Computed values

crystal  space group  case  functional  result
(100)-oriented CoZr2S4 surface  Cm  outermost layer Co, subsurface Co and 4 S  DFT (r2SCAN)  vacuum work function 4.3 eV
Fe5Co  C2/m  -  DFT (r2SCAN)  elastic stiffness C46 7.9 GPa
Y2HfO5  Cmcm  -  Boltzmann equation in the hybrid HSE06  κ_C/(κ_P + κ_C) at 300 K (phonon BTE, HSE06) 3.08 %; κ_L,max/κ_L,min at 300 K (HSE06, BTE) 1.58; lowest directional lattice thermal conductivity at 300 K from the Boltzmann transport equation with HSE06 8.10 W/m-K; mean ratio of phonon linewidth to phonon frequency at 300 K from the Boltzmann equation with HSE06 force constants 1.64 %; orientation-averaged phonon thermal conductivity at 300 K calculated with the HSE06 hybrid functional 11.0 W/m-K
calcium zirconium borate (CaZr(BO3)2)  R-3  -  r²SCAN+rVV10  bulk modulus B_0 127 GPa